[PET-OMAD, anharmonic (SCPH), on a structure that the potential relaxed and DFT didn't] SrAl4 in I4/mmm, temperature: 1000: vibrational entropy at 1000 K by SCPH in a learned potential = 298.0 J/(mol K), dynamical stabilization temperature (SCPH, machine-learned potential) = 0.0 K, degree of anharmonicity σ at 1000 K from SCPH with a machine-learning interatomic potential, neglecting zero-point vibrations = 0.42